Computed values

Pb(SCN)₂ (lead sulfocyanate) (C2/c) was studied in r²SCAN, of the electrons alone, at long wavelengths, where its birefringence equals 0.589 and its refractive index equals 2.267.

Within r²SCAN, of the electrons alone, at long wavelengths, Al(N₃)Cl₂ (P1̄) is found to have a birefringence of 0.352 and a refractive index of 1.759.

Within r²SCAN, of the electrons alone, at long wavelengths, BiThO₃(IO₃) (Pca2₁) is found to have a birefringence of 0.083 and a refractive index of 2.252.

Within r²SCAN, of the electrons alone, at long wavelengths, NaBeF3 (P21) is found to have a birefringence of 0.010 and a refractive index of 1.335.

Within r²SCAN, of the electrons alone, at long wavelengths, Pb₂(CN₂)S (R3̄m) is found to have a birefringence of 0.513 and a refractive index of 2.850.

Within r²SCAN, of the electrons alone, KTiIO₆ (P312) is found to have a birefringence of 0.422 and a refractive index of 1.852.

Mg(N₃)₂ (magnesium diazide) (P3̄m1) was studied in r²SCAN, of the electrons alone, at long wavelengths, where its birefringence equals 0.384 and its refractive index equals 1.590.

TlScO2 (R-3m) was studied in r²SCAN, of the electrons alone, at long wavelengths, where its birefringence equals 0.499 and its refractive index equals 2.831.

Within HSE06, of the electrons alone, at long wavelengths, tetragonal yttrium oxide chloride (P4/nmm) is found to have a birefringence of 0.063 and a refractive index of 1.960.

Na₄HgAs₂ (R3̄m) was studied in r²SCAN, of the electrons alone, at long wavelengths, where its birefringence equals 0.687 and its refractive index equals 2.417.

Within r²SCAN, of the electrons alone, at long wavelengths, Tl₂CuNbTe₄ (C2) is found to have a birefringence of 0.156 and a refractive index of 3.303.

Within r²SCAN, of the electrons alone, Sc2(CN2)3 (C2/m) is found to have a birefringence of 0.790 and a refractive index of 2.079.